{"formula": "V2LiO4 spinel", "case": "j: 0.32, double counting: following, kelvin: 600", "xc": "PBEsol+DMFT at 600 K with J = 0.32 eV, paramagnetic", "PM-state E_gap (DMFT) [eV]": 0.0, "DMFT quasiparticle mass enhancement m*/m_b": 3.3, "Sommerfeld coefficient γ per formula unit from DMFT [mJ/(mol K²)]": 124.6, "DMFT long-time local moment along one axis in the paramagnetic state, maximum over sites [μ_B]": 1.0, "maximum instantaneous local moment along a single axis (DMFT) [μ_B]": 1.65, "expt.": "V2LiO4 (Fd-3m): Sommerfeld coefficient 420 mJ/(mol K²) (single crystal, approximate, heavy-fermion low-temperature value)"}